trigonal SrPbTeO6 in P312, cell parameters taken from SrSnTeO6; r²SCAN; C33: 114.6 GPa; C44: 45.88 GPa; ν_VRH: 0.337; longitudinal acoustic velocity (polycrystalline average): 5.088 km s⁻¹; transverse sound velocity vt of the polycrystalline aggregate: 2.521 km s⁻¹; Debye temperature ΘD from the average sound velocity: 344.4 K
FeF3 in P6/mmm; r2SCAN+U shifted to the HSE06 gap; n(E ⊥ c) at 589 nm: 1.51; refractive index along the c axis at 589 nm: 1.52; vs observed: FeF3 (R-3c): refractive index 1.541 (at 589 nm, in the basal plane), refractive index 1.552 (at 589 nm, along c)
Ba2Ho(BO3)2Cl in P21/m; r²SCAN; b-axis hole effective mass: 2.1 m₀; hole effective mass mh* at 22° to the [10−1] axis: 3.0 m₀; hole effective mass mh* at 9° to the [101] axis: 14 m₀
hexagonal Ca2Mg2NiAs3 in P63/mmc; r²SCAN; D(EF): 0.31 per eV per atom